First-principles data

r2SCAN run on Li3AlMo2O6(AsO4)2 (P-1), at 300 K finished: phonon frequency below which 50% of the heat is carried for a grain size of 100 nm = 77 cm^-1, phonon frequency below which 90% of the heat is carried for a grain size of 100 nm = 427 cm^-1
r2SCAN run on CuIn3P2S2 (P-4m2), at 600 K finished: phonon frequency below which 50% of the heat is carried for a grain size of 100 nm = 49 cm^-1, phonon frequency below which 90% of the heat is carried for a grain size of 100 nm = 96 cm^-1
r2SCAN run on Na2CN2 (C2/m, monoclinic), at 300 K finished: phonon frequency below which 50% of the heat is carried for a grain size of 100 nm = 130 cm^-1, phonon frequency below which 90% of the heat is carried for a grain size of 100 nm = 212 cm^-1
r2SCAN+U+rVV10 run on molysite (FeCl3) (R-3), at 300 K finished: phonon frequency below which 50% of the heat is carried for a grain size of 100 nm = 56 cm^-1, phonon frequency below which 90% of the heat is carried for a grain size of 100 nm = 144 cm^-1
r2SCAN run on Cr2VSe4 (C2/m), at 300 K finished: phonon frequency below which 50% of the heat is carried for a grain size of 100 nm = 80 cm^-1, phonon frequency below which 90% of the heat is carried for a grain size of 100 nm = 155 cm^-1
r2SCAN run on MgMnN2 (R-3m, rhombohedral), at 300 K finished: phonon frequency below which 50% of the heat is carried for a grain size of 100 nm = 206 cm^-1, phonon frequency below which 90% of the heat is carried for a grain size of 100 nm = 391 cm^-1
r2SCAN+rVV10 run on BiSe2 (C2/m, monoclinic), at 300 K finished: phonon frequency below which 50% of the heat is carried for a grain size of 100 nm = 34 cm^-1, phonon frequency below which 90% of the heat is carried for a grain size of 100 nm = 99 cm^-1
r2SCAN run on RbTaWO6 (Ima2), at 300 K finished: phonon frequency below which 50% of the heat is carried for a grain size of 100 nm = 88 cm^-1, phonon frequency below which 90% of the heat is carried for a grain size of 100 nm = 328 cm^-1
r2SCAN run on MnTa2Se4 (C2/m, monoclinic), at 600 K finished: phonon frequency below which 50% of the heat is carried for a grain size of 100 nm = 55 cm^-1, phonon frequency below which 90% of the heat is carried for a grain size of 100 nm = 153 cm^-1
r2SCAN run on La5O2NS4 (C2/m, monoclinic), at 600 K finished: phonon frequency below which 50% of the heat is carried for a grain size of 100 nm = 53 cm^-1, phonon frequency below which 90% of the heat is carried for a grain size of 100 nm = 127 cm^-1
r2SCAN+rVV10 run on Na8SnSb4 (Fd-3m), at 300 K finished: phonon frequency below which 50% of the heat is carried for a grain size of 100 nm = 28 cm^-1, phonon frequency below which 90% of the heat is carried for a grain size of 100 nm = 90 cm^-1
r2SCAN run on Sr2AgAuO4 (C2/m, monoclinic), at 300 K finished: phonon frequency below which 50% of the heat is carried for a grain size of 100 nm = 74 cm^-1, phonon frequency below which 90% of the heat is carried for a grain size of 100 nm = 285 cm^-1
r2SCAN run on ordered MgSe0.5S0.5 (R-3m, rhombohedral), at 600 K finished: phonon frequency below which 50% of the heat is carried for a grain size of 100 nm = 98 cm^-1, phonon frequency below which 90% of the heat is carried for a grain size of 100 nm = 239 cm^-1
r2SCAN run on CaMg2P2 (P-3m1), at 300 K finished: phonon frequency below which 50% of the heat is carried for a grain size of 100 nm = 119 cm^-1, phonon frequency below which 90% of the heat is carried for a grain size of 100 nm = 214 cm^-1
r2SCAN run on YF3 (P63/m), at 300 K finished: phonon frequency below which 50% of the heat is carried for a grain size of 100 nm = 94 cm^-1, phonon frequency below which 90% of the heat is carried for a grain size of 100 nm = 239 cm^-1
r2SCAN+rVV10 run on In2Se3 (R-3c, rhombohedral), at 300 K finished: phonon frequency below which 50% of the heat is carried for a grain size of 100 nm = 47 cm^-1, phonon frequency below which 90% of the heat is carried for a grain size of 100 nm = 125 cm^-1
r2SCAN run on SrMg2(AsO4)2 (P-1, triclinic), at 600 K finished: phonon frequency below which 50% of the heat is carried for a grain size of 100 nm = 60 cm^-1, phonon frequency below which 90% of the heat is carried for a grain size of 100 nm = 228 cm^-1
r2SCAN run on β-Ba3Y(BO3)3, at 300 K finished: phonon frequency below which 50% of the heat is carried for a grain size of 100 nm = 46 cm^-1, phonon frequency below which 90% of the heat is carried for a grain size of 100 nm = 159 cm^-1
r2SCAN+rVV10 run on K2NaGaAs2 (Ibam, orthorhombic), at 300 K finished: phonon frequency below which 50% of the heat is carried for a grain size of 100 nm = 50 cm^-1, phonon frequency below which 90% of the heat is carried for a grain size of 100 nm = 136 cm^-1
r2SCAN run on BaLaCuO2(BO3) (P4bm, tetragonal), at 300 K finished: phonon frequency below which 50% of the heat is carried for a grain size of 100 nm = 77 cm^-1, phonon frequency below which 90% of the heat is carried for a grain size of 100 nm = 368 cm^-1
r2SCAN run on YMoN3 (P21/m, monoclinic), at 600 K finished: phonon frequency below which 50% of the heat is carried for a grain size of 100 nm = 94 cm^-1, phonon frequency below which 90% of the heat is carried for a grain size of 100 nm = 244 cm^-1
r2SCAN run on ScGeTaO6 (P42nm), at 600 K finished: phonon frequency below which 50% of the heat is carried for a grain size of 100 nm = 91 cm^-1, phonon frequency below which 90% of the heat is carried for a grain size of 100 nm = 310 cm^-1
r2SCAN run on K2Pb(OH)6 (R-3, rhombohedral), at 300 K finished: phonon frequency below which 50% of the heat is carried for a grain size of 100 nm = 48 cm^-1, phonon frequency below which 90% of the heat is carried for a grain size of 100 nm = 196 cm^-1
r2SCAN run on BaGa4O7 (Pmn21, orthorhombic), at 300 K finished: phonon frequency below which 50% of the heat is carried for a grain size of 100 nm = 68 cm^-1, phonon frequency below which 90% of the heat is carried for a grain size of 100 nm = 339 cm^-1